Ag1 Bi2 K1 S4 in C2/m, element: Ag by PBEsol, harmonic, at constant volume → constant-volume heat capacity at 298 K (PBEsol, harmonic approximation) 191.2 J/(mol K)
Be1 Ge1 Os1 in Fdd2, element: Ge by PBEsol, harmonic, at constant volume → constant-volume heat capacity at 298 K (PBEsol, harmonic approximation) 63.9 J/(mol K)